Within r2SCAN with HSE06 band edges, the $\mathrm{Cl_{O}}$ defect in Li$_4$SeO$_5$ (space group C2/c, monoclinic) (crystallographic site 8f, atomic coordinates (0.18, 0.33, 0.66)) is found to have an emission width at 300 K (hole capture at charge 0) of 0.83 eV.
V$_{17}$S$_{32}$ (space group C2/m, monoclinic) was studied in GGA-PBEsol, where its density equals 4.00 g/cm³, its energy above competing phases equals 28 meV/atom and its states at Fermi level equals 0.55 per eV per atom.
Within r²SCAN, the (100) surface of La$_2$PdPtZn$_4$ (space group Amm2, orthorhombic) (outermost layer half a plane of Zn, subsurface Zn and LaPd and, on the other side, outermost layer half a plane of Zn, subsurface LaPt) is found to have a mean surface energy of 1.14 J/m² and a mean tensile surface stress averaged over directions of 0.8 N/m.
Fe2OF3 (space group Pmn21) was studied in HSE, where its theoretical band gap equals 1.60 eV.
BaMg$_2$Au$_2$Sn$_2$ (space group R$\bar{3}$m, rhombohedral) was studied in r²SCAN, where its interband ε2 (3 eV) equals 17 and its interband ε2 (5 eV) equals 4.3.
O1-lithium titanium disulfide was studied in r²SCAN, where its absorption of a small sphere in water (400 to 700 nm) equals 7.0 μm²/μm³ and its absorption of a small sphere in water (700 to 1350 nm) equals 14 μm²/μm³.
CaPtIn$_2$ (space group Cmcm, orthorhombic) was studied in PBEsol with spin–orbit coupling, where its electron phonon coupling lambda equals 0.29, its three lowest branches share of lambda equals 27 %, its superconducting temperature equals 0.00 K, its superconducting temperature anisotropic equals 0.00 K, its Sommerfeld coefficient with phonon enhancement equals 5.1 mJ/(K² mol of formula units) and its states of both spins at Fermi level equals 0.42 per eV per atom.
Lu2WO6 (space group P212121) was studied in r2SCAN shifted to the HSE06 gap, where its onset of direct absorption at 1 per μm equals 5.01 eV, its theoretical onset above band gap equals 0.02 eV, its onset of direct absorption at 10 per μm equals 5.15 eV, its direct absorption at 589 nm equals 0.00 per μm and its efficiency of an ideal solar cell 0.5 μm thick by direct absorption equals 0.0 %.
La2CdIn5 (space group I4/mmm) was studied in r²SCAN, where its reflectance (450 nm) equals 68 %, its reflectance (550 nm) equals 73 %, its reflectance (633 nm) equals 75 % and its reflectance (650 nm) equals 75 %.
MnS$_3$O$_9$ (space group Cc, monoclinic) was studied in HSE, where its theoretical band gap equals 3.25 eV.
TiSbO$_3$Cl (space group C2/m, monoclinic) was studied in r2SCAN+rVV10, where its formation energy equals -2.33 eV/atom.
HfO$_2$ covered by crystalline Nb$_3$Mg, with 7 O/nm² at the interface was studied in r2SCAN with HSE06 band edges (remark: a learned potential made the glass; doubtful), where its hole barrier equals 4.406 eV.
NdCuOTe (space group P4/nmm, tetragonal) was studied in r2SCAN with spin–orbit coupling, where its undoped conductivity over relaxation time (a, 900 K) equals 0.0015 ×10¹⁸ per Ω m s and its undoped conductivity over relaxation time (c, 900 K) equals 0.0010 ×10¹⁸ per Ω m s.
Within DD-RSH-CAM, zinc molybdate (space group P2/c, monoclinic) is found to have a theoretical smallest direct gap of 4.754 eV. In experiments on it, the band gap is 3.22 eV (wolframite).
W$_2$Ti$_2$Si$_3$Ge (space group Pm, monoclinic) was studied in HISS, where its theoretical band gap equals 0.00 eV.
iron(II) molybdate (space group P2$_1$2$_1$2, orthorhombic) was studied in r2SCAN+U, where its volume equals 10.8 Å³/atom.